CsAuPo in P63/mmc | r2SCAN meta-GGA | unit-cell volume (Z = 2): 237.1 Å³ | volume per atom: 39.52 Å³
K2Cu3FeS4 in P42/nnm | r2SCAN meta-GGA | unit-cell volume (20 atoms): 388.2 Å³
MgInSn in P2/m | r2SCAN meta-GGA | unit-cell volume (Z = 2): 147.2 Å³
CdCrMnO4 in C2/c | DFT (PBEsol) | unit-cell volume (Z = 4): 319.6 Å³
CsSbTe2 in R3m | DFT-LDA | unit-cell volume (hexagonal axes): 448.0 Å³ | number of formula units Z: 3
orthorhombic Ruddlesden–Popper La-4310 in Cmce | vdW-DF3-opt2 | unit-cell volume (Z = 4): 813.3 Å³
PbSi6CGe6 in Cm | DFT (PBEsol) | unit-cell volume (28 atoms): 565.7 Å³
NiIn3 in Immm | MACE-MPA-0 (machine-learned potential) | unit-cell volume: 174.0 Å³ | number of formula units Z: 2